Calculated properties

| Compound | Space group | Case | Theory | E$_f$ [eV atom⁻¹] |
|---|---|---|---|---|
| MoO$_8$V$_2$ | No. 8 | - | r2SCAN+rVV10 | -2.3 |
| AuHfIn | No. 216 | - | PBEsol | -0.4 |
| Ba4Hg3Tl | I4/mmm | - | r2SCAN | -0.6 |
| YMn0.75Ti0.25O3 | Pnma | configurationally random alloy | r2SCAN+U | -3.2 |